Calculated properties

Cu4Si (I4/m) (-1% uniaxial strain along [110]) was studied in hybrid DFT (HSE06), where its average volume per atom equals 11.9 Å³/atom.